Formula  Symmetry  Method  Remark  Result
Li4H8O4BrCl3  No. 6  SevenNet-0 (machine-learned potential)  -  unit-cell volume 238.3 Å³; number of formula units Z 1; volume per atom 11.91 Å³
double perovskite CrMn2SbO6  -  r²SCAN+U  -  volume of the unit cell 212.8 Å³; number of formula units Z 2
Na2Te5  No. 12  HSE06  -  cell volume 476.4 Å³; number of atoms in the cell 14; volume per atom 34.03 Å³
Ag2Sr  No. 74  PBE  -  unit-cell volume (12 atoms) 316.1 Å³
WSiC2  No. 156  optB88-vdW  -  cell volume (Z = 1) 47.12 Å³
In6Ba4O13  No. 45  HSEsol  -  volume of the conventional unit cell 1406 Å³; number of formula units Z 4
SnGeSe2  No. 12  r2SCAN  -  cell volume 197.1 Å³; number of atoms in the cell 8; volume per atom 24.63 Å³
zinc blende SnGe  -  GFN1-xTB (tight binding)  -  unit cell volume 226.2 Å³; number of formula units Z 4
VSbO4  No. 11  r²SCAN+rVV10  -  conventional cell volume 182.8 Å³; number of atoms in the cell 12
Pb4Ge3Sn  No. 156  SCAN  -  unit cell volume 264.4 Å³; number of formula units Z 1
Ga2CdSiAs4  No. 121  PBEsol  -  cell volume (16 atoms) 374.1 Å³
AlKSiO4  No. 82  r²SCAN+D4  -  conventional cell volume (14 atoms) 212.9 Å³; volume per atom 15.21 Å³
Cu2InNi  No. 119  vdW-DF  doubtful: it relaxed to a cell whose proportions differ from the given one's by over 8%  unit-cell volume 119.3 Å³; number of formula units Z 2
InGa5Sb3Bi2As  No. 25  PET-MAD-S 1.6 (machine-learned potential)  -  cell volume V 357.9 Å³; number of formula units Z 1
B2 PuTe  -  r²SCAN+rVV10  -  volume of the unit cell 55.16 Å³; number of atoms in the cell 2
GaRhHf  No. 189  PET-OMAD-S (machine-learned potential)  -  unit cell volume (Z = 3) 146.5 Å³
CaS3  Pmm2  PBEsol  -  unit cell volume (Z = 1) 83.45 Å³
Ru2W2CN  No. 6  r2SCAN  -  volume of the unit cell (6 atoms) 69.85 Å³
NbAlO4  No. 14  MACE-MPA-0 (machine-learned potential)  -  conventional cell volume (Z = 2) 115.9 Å³; volume per atom 9.659 Å³
Mg3S3Cl4  No. 8  r2SCAN  -  unit cell volume 460.4 Å³; number of atoms in the cell 20; volume per atom 23.02 Å³
hexagonal ZnLiSb  -  PBEsol  -  unit cell volume (6 atoms) 118.0 Å³
NiCoIr2O6  P1  r²SCAN+U  -  conventional cell volume 105.2 Å³; number of atoms in the cell 10
C2H6ISb  No. 61  rVV10  -  unit-cell volume (80 atoms) 1163 Å³
Mg3Li2Rb2H4F6  No. 139  r²SCAN+rVV10  -  unit cell volume (34 atoms) 397.8 Å³
RuNbSi  No. 187  PET-OMAD-S (machine-learned potential)  -  conventional cell volume (3 atoms) 43.57 Å³; volume per atom 14.52 Å³
Mn2CSb  No. 194  AM05  -  unit cell volume (Z = 2) 100.1 Å³
AuPt3  No. 65  PBEsol  -  unit cell volume (8 atoms) 123.6 Å³
Al4PAs2Sb  No. 121  PET-OMat-S (machine-learned potential)  -  unit cell volume (16 atoms) 388.8 Å³
RhCoRu  No. 25  MACE-MPA-0 (machine-learned potential)  -  unit cell volume 79.18 Å³; number of formula units Z 2
Sn2Mg2SbP3  No. 5  r²SCAN+rVV10  -  cell volume 429.8 Å³; number of atoms in the cell 16
ZnBaGeS4  No. 11  r2SCAN  -  cell volume 352.0 Å³; number of atoms in the cell 14; volume per atom 25.14 Å³
Mn5SbTe8  No. 166  r²SCAN+rVV10  -  volume of the unit cell (hexagonal axes, Z = 6) 2241 Å³